Simulation summary

| crystal | symmetry | method | result |
|---|---|---|---|
| Mn1 O9 V3 | C2/c | r2SCAN+U | elastic constant (C46) 0.5 GPa |
| Ag1 In1 S2 | Pna2$_1$ | DFT-r2SCAN | elastic constant (C44) 13.9 GPa; elastic constant (C55) 12.2 GPa; elastic constant (C66) 14.1 GPa |
| Ti6ZnAl2 | C2/m | DFT-r2SCAN | elastic constant (C11) 256 GPa; elastic constant (C12) 77.6 GPa; elastic constant (C13) 19.9 GPa; elastic constant (C22) 171 GPa; elastic constant (C23) 105 GPa; elastic constant (C33) 237 GPa |
| Cl4 Na2 Sr1 | Cmcm | r2SCAN+rVV10 | elastic constant (C11) 63.0 GPa; elastic constant (C12) 20.0 GPa; elastic constant (C13) 17.4 GPa; elastic constant (C22) 36.4 GPa; elastic constant (C23) 21.3 GPa; elastic constant (C33) 50.0 GPa |